Calculated properties

According to DFT (PBEsol), PaRhSn [F-43m] has a unit cell volume of 276.0 Å³, a number of atoms in the cell of 12 and a volume per atom of 23.00 Å³.
According to DFT (PBEsol), Hg2Zn3S3Se2 [R3m] has a cell volume (hexagonal axes) of 683.4 Å³ and a number of atoms in the cell of 30.